Simulation summary

Formula & Symmetry & Method & Remark & Result \\
\hline
cubic Be$_4$Se$_3$O & P-43m, No. 215 & PBEsol & - & unit cell volume (8 atoms) 111.0 Å³ \\
trigonal BiTe & P-3m1, No. 164 & LDA & - & conventional cell volume (12 atoms) 393.2 Å³ \\
cubic SiS$_2$ & Pn-3m, No. 224 & HSE06 & - & unit cell volume (72 atoms) 3384 Å³ \\
triclinic BiAsS$_3$ & P1, No. 1 & r2SCAN+rVV10 & - & cell volume 1968 Å³; number of atoms in the cell 80; volume per atom 24.60 Å³ \\
cubic Cs$_2$MoO$_4$ & Fd-3m, No. 227 & r2SCAN & - & unit cell volume 1261 Å³; number of atoms in the cell 56; volume per atom 22.51 Å³ \\
ZrTe & P63mc & PET-OMAD-S (machine-learned potential) & - & cell volume 108.2 Å³; number of atoms in the cell 4 \\
hexagonal SrGa$_5$ & P6/mmm, No. 191 & rev-vdW-DF2 & - & unit-cell volume 128.9 Å³; number of formula units Z 1 \\
hexagonal MnCoGe & P6$_3$/mmc, No. 194 & r2SCAN & doubtful & volume of the conventional unit cell (Z = 2) 76.49 Å³ \\
monoclinic Zr$_6$Cu$_2$PN & C2/m, No. 12 & PET-OMAD-S (machine-learned potential) & - & unit cell volume (Z = 2) 351.6 Å³ \\
MnCoNbSi2 & I-4m2 & PBEsol & not the ground state & unit-cell volume 129.1 Å³; number of atoms in the cell 10; volume per atom 12.91 Å³ \\
Mg2CdZnSe4 & I-42m & r2SCAN+rVV10 & - & volume of the unit cell (16 atoms) 409.9 Å³ \\
o-HfO$_2$ & Pca2$_1$, No. 29 & r2SCAN & - & volume of the unit cell 133.5 Å³; number of atoms in the cell 12 \\
monoclinic HfTi$_3$Si$_2$Ge$_2$ & Pm, No. 6 & r2SCAN & - & cell volume V (8 atoms) 127.4 Å³; volume per atom 15.93 Å³ \\
BaAlGeH & P3m1 & revPBE & - & conventional cell volume (4 atoms) 89.70 Å³ \\
La4PSeS2 & P2/m & r2SCAN+rVV10 & - & volume of the conventional unit cell (Z = 1) 212.3 Å³ \\
Fe7Pt & Im-3m & LDA & - & unit-cell volume (Z = 2) 181.7 Å³; volume per atom 11.36 Å³ \\
Pt4S & P-421c & PET-OMat-S (machine-learned potential) & - & cell volume (10 atoms) 156.1 Å³ \\
orthorhombic Ba$_2$YInTe$_5$ & Cmc2$_1$, No. 36 & vdW-DF3-opt2 & - & unit cell volume (Z = 4) 1285 Å³ \\
orthorhombic Mg$_2$Pb$_4$S$_5$Se & Pmm2, No. 25 & HSE06 & - & volume of the conventional unit cell (12 atoms) 290.5 Å³; volume per atom 24.21 Å³ \\
Au4Ga4TeSe7 & Pm & PBEsol & - & volume of the conventional unit cell 422.4 Å³; number of atoms in the cell 16 \\
orthorhombic TiGa$_2$ & Cmcm, No. 63 & r2SCAN & - & volume of the unit cell (12 atoms) 189.7 Å³ \\
tetragonal Ca$_2$CdZnO$_4$ & I-42m, No. 121 & PBEsol & - & unit cell volume 242.2 Å³; number of formula units Z 2 \\
orthorhombic TiV$_3$C$_4$ & Pmm2, No. 25 & PET-OMat-S (machine-learned potential) & - & conventional cell volume 95.29 Å³; number of atoms in the cell 8; volume per atom 11.91 Å³ \\
trigonal InGa$_3$Al$_2$P$_6$ & P3m1, No. 156 & PBEsol & - & unit-cell volume (Z = 1) 252.5 Å³ \\